Crystal	Space group	Case	Functional	Remark	Result
monoclinic Cd₃₂S₈Se₂₃Sn	Cm	no spin	HSEsol	-	density 5.53 g/cm³
Al2BiSb	I-42d	-	r2SCAN+rVV10	-	density 5.24 g/cm³; energy above competing phases 14 meV/atom; cohesive energy 3.31 eV/atom
monoclinic Bi₂Cl₃In₃S₁₂Sb₄	C2/m	-	r2SCAN+rVV10	-	density 5.25 g/cm³; energy above competing phases 20 meV/atom; cohesive energy 3.34 eV/atom
phenacite-type AsLiO₄Zn	-	-	DFT (r2SCAN)	-	density 3.92 g/cm³; energy above competing phases -28 meV/atom; cohesive energy 4.20 eV/atom
ScTi2Mo	P4/mmm	-	DFT (r2SCAN)	-	density 5.31 g/cm³
hexagonal Pt₃Y₅	P6₃/mcm	-	r2SCAN+rVV10	-	density 9.07 g/cm³; energy above competing phases 35 meV/atom; cohesive energy 6.04 eV/atom; states at Fermi level 0.89 per eV per atom
Nb6V3O11	P1	-	r2SCAN+U	-	density 6.22 g/cm³; energy above competing phases 37 meV/atom
rhombohedral K₂NbO₆Ta	R3m	1 + 1 superlattice	hybrid DFT (HSE06)	-	density 5.828 g/cm³; mean distance to the nearest neighbour 2.086 Å; lattice constant a 5.648 Å; lattice constant c 13.86 Å; mean distance from Nb to its 6 nearest neighbours 1.998 Å; mean distance from Ta to its 6 nearest neighbours 2.004 Å
monoclinic DyNaO₈W₂	P2/c	-	hybrid DFT (HSE06)	-	density 7.53 g/cm³; energy above competing phases -10 meV/atom
rhombohedral Al₂AsGa₃P₄	R3m	-	DFT (r2SCAN)	-	density 3.689 g/cm³; mean distance to the nearest neighbour 2.369 Å; lattice constant a 3.889 Å; lattice constant c 47.63 Å; mean distance from the Al site to its 4 nearest neighbours 2.386 Å
Ti4WC4N	C2/m	-	DFT (r2SCAN)	-	density 7.26 g/cm³; energy above competing phases 25 meV/atom; cohesive energy 7.22 eV/atom; states at Fermi level 0.35 per eV per atom
hexagonal AlB₄Ti	P6/mmm	1 + 1 superlattice	DFT (r2SCAN)	-	density 3.842 g/cm³; mean distance to the nearest neighbour 1.946 Å; lattice constant a 2.989 Å; lattice constant c 6.596 Å; mean distance from Ti to its 12 nearest neighbours 2.403 Å; mean distance from Al to its 12 nearest neighbours 2.371 Å
monoclinic Mn₂O₆Ti	P2₁	-	DFT (r2SCAN)	-	density 4.83 g/cm³; energy above competing phases 69 meV/atom; cohesive energy 5.51 eV/atom
Sr3AuPO2	Pmm2	-	DFT (r2SCAN)	-	density 5.99 g/cm³; energy above competing phases 126 meV/atom; cohesive energy 4.58 eV/atom; states at Fermi level 0.11 per eV per atom
a-Cu₅₀Mo₅₀ (at.%)	-	-	DFT (r2SCAN)	a learned potential made the glass; the alloy has partly unmixed; some cells are partly ordered	density 9.50 g/cm³
tetragonal NiPt₉V₂	P4/mmm	-	DFT (r2SCAN)	-	density 18.2 g/cm³